formula	space group	theory	result
Ti2Gd2O7	C2/m	r2SCAN	stiffness matrix element C44 43.3 GPa; stiffness matrix element C55 50.1 GPa; stiffness matrix element C66 37.6 GPa; stiffness matrix element C15 1.0 GPa; stiffness matrix element C25 30.6 GPa; stiffness matrix element C35 4.1 GPa
Zn4AgMn	P4/mmm	r2SCAN	stiffness matrix element C11 147 GPa; stiffness matrix element C12 65.1 GPa; stiffness matrix element C13 91.6 GPa; stiffness matrix element C33 111 GPa; stiffness matrix element C44 65.3 GPa; stiffness matrix element C66 45.9 GPa
Ga2SbS4	P4/nnc	r2SCAN	stiffness matrix element C11 57.4 GPa; stiffness matrix element C12 -1.8 GPa; stiffness matrix element C13 8.1 GPa; stiffness matrix element C33 104 GPa; stiffness matrix element C44 17.7 GPa; stiffness matrix element C66 13.5 GPa
Ba3P2O	Pbam	r2SCAN+rVV10	stiffness matrix element C44 31.3 GPa; stiffness matrix element C55 33.8 GPa; stiffness matrix element C66 18.6 GPa
AlMg2B6	Pbam	r2SCAN	stiffness matrix element C11 490 GPa; stiffness matrix element C12 76.3 GPa; stiffness matrix element C13 10.6 GPa; stiffness matrix element C22 480 GPa; stiffness matrix element C23 9.8 GPa; stiffness matrix element C33 373 GPa
TiZnAs2O6	Cm	r2SCAN	stiffness matrix element C46 9.1 GPa
RhAgS2	P21/m	r2SCAN	stiffness matrix element C11 139 GPa; stiffness matrix element C12 56.5 GPa; stiffness matrix element C13 71.7 GPa; stiffness matrix element C22 139 GPa; stiffness matrix element C23 70.6 GPa; stiffness matrix element C33 249 GPa
Ga3Rh2Sc2	C2/m	r2SCAN	stiffness matrix element C44 81.1 GPa; stiffness matrix element C55 64.1 GPa; stiffness matrix element C66 32.1 GPa; stiffness matrix element C15 5.1 GPa; stiffness matrix element C25 -9.2 GPa; stiffness matrix element C35 29.5 GPa
SnZrSr2O6	P21/c	r2SCAN	stiffness matrix element C11 273 GPa; stiffness matrix element C12 114 GPa; stiffness matrix element C13 108 GPa; stiffness matrix element C22 273 GPa; stiffness matrix element C23 93.8 GPa; stiffness matrix element C33 287 GPa
Rb2GeB4O9	P21	r2SCAN	stiffness matrix element C46 -1.5 GPa
ordered BaSe0.5S0.5	I41/amd	r2SCAN+rVV10	stiffness matrix element C11 99.8 GPa; stiffness matrix element C12 14.9 GPa; stiffness matrix element C13 15.2 GPa; stiffness matrix element C33 101 GPa; stiffness matrix element C44 17.3 GPa; stiffness matrix element C66 17.1 GPa
Mo2Ta	I4/mmm	r2SCAN	stiffness matrix element C11 454 GPa; stiffness matrix element C12 153 GPa; stiffness matrix element C13 159 GPa; stiffness matrix element C33 430 GPa; stiffness matrix element C44 102 GPa; stiffness matrix element C66 96.7 GPa
Ba2LaAuO6	Fm-3m	r2SCAN	stiffness matrix element C11 262 GPa; stiffness matrix element C12 64.6 GPa; stiffness matrix element C44 36.9 GPa
Sc5RuPd4	P4/mmm	r2SCAN	stiffness matrix element C11 201 GPa; stiffness matrix element C12 86.1 GPa; stiffness matrix element C13 95.0 GPa; stiffness matrix element C33 187 GPa; stiffness matrix element C44 48.4 GPa; stiffness matrix element C66 46.1 GPa
SnRu2CoSc4	R-3m	r2SCAN	stiffness matrix element C11 190 GPa; stiffness matrix element C12 92.0 GPa; stiffness matrix element C13 76.3 GPa; stiffness matrix element C33 195 GPa; stiffness matrix element C44 52.6 GPa; stiffness matrix element C14 -9.6 GPa
Mn2MgSe4	Fd-3m	r2SCAN	stiffness matrix element C11 62.8 GPa; stiffness matrix element C12 60.5 GPa; stiffness matrix element C44 29.0 GPa
In8AgY2	P4/mmm	r2SCAN	stiffness matrix element C11 94.3 GPa; stiffness matrix element C12 34.1 GPa; stiffness matrix element C13 47.4 GPa; stiffness matrix element C33 92.2 GPa; stiffness matrix element C44 23.0 GPa; stiffness matrix element C66 20.2 GPa
Ta3TiLaO11	C2	r2SCAN	stiffness matrix element C44 93.7 GPa; stiffness matrix element C55 91.4 GPa; stiffness matrix element C66 33.7 GPa; stiffness matrix element C15 7.5 GPa; stiffness matrix element C25 7.2 GPa; stiffness matrix element C35 -3.6 GPa
AgMn(PO4)2	P-1	r2SCAN+U	stiffness matrix element C24 -1.4 GPa; stiffness matrix element C25 10.5 GPa; stiffness matrix element C26 -5.0 GPa; stiffness matrix element C34 15.5 GPa; stiffness matrix element C35 29.5 GPa; stiffness matrix element C36 9.9 GPa
SrNi4As3	P4/mmm	r2SCAN	stiffness matrix element C11 166 GPa; stiffness matrix element C12 61.4 GPa; stiffness matrix element C13 77.7 GPa; stiffness matrix element C33 99.7 GPa; stiffness matrix element C44 30.3 GPa; stiffness matrix element C66 20.4 GPa
Gd2Si4CN6	P21/c	r2SCAN	stiffness matrix element C46 -0.2 GPa
CrNaF4	P21/c	r2SCAN+U	stiffness matrix element C44 31.1 GPa; stiffness matrix element C55 20.7 GPa; stiffness matrix element C66 4.1 GPa; stiffness matrix element C15 9.8 GPa; stiffness matrix element C25 11.9 GPa; stiffness matrix element C35 -7.2 GPa
ordered Hf0.25Zr0.75As0.5P0.5	P3m1	r2SCAN	stiffness matrix element C11 212 GPa; stiffness matrix element C12 89.4 GPa; stiffness matrix element C13 97.5 GPa; stiffness matrix element C33 247 GPa; stiffness matrix element C44 124 GPa; stiffness matrix element C14 -0.1 GPa
C5H5NICl	P-1	r2SCAN+rVV10	stiffness matrix element C45 2.6 GPa; stiffness matrix element C46 2.1 GPa; stiffness matrix element C56 1.5 GPa